{"compound": "anti-NiAs-type NbN", "system": "at 1.5 GPa", "measured": "NbN (phase not stated) at ambient pressure: Sommerfeld coefficient 2.6 mJ/(mol K²) (low-temperature specific heat)", "method": "PBEsol+DMFT", "electronic heat capacity coefficient γ [mJ/(mol K²)]": 1.526}
{"compound": "cubic CoFe7", "space_group": "Fm-3m, no. 225", "method": "PBEsol+DMFT", "electronic heat capacity coefficient γ [mJ/(mol K²)]": 62.280}
{"compound": "tetragonal FeIr3", "space_group": "P4/mmm, no. 123", "system": "(001) in-plane biaxial strain of +1.5%", "method": "PBEsol+DMFT", "electronic heat capacity coefficient γ [mJ/(mol K²)]": 15.800}
{"compound": "WMoSi2C4", "space_group": "P3m1", "system": "-1% uniaxial strain along [0001]", "method": "PBEsol+DMFT", "electronic heat capacity coefficient γ [mJ/(mol K²)]": 10.040}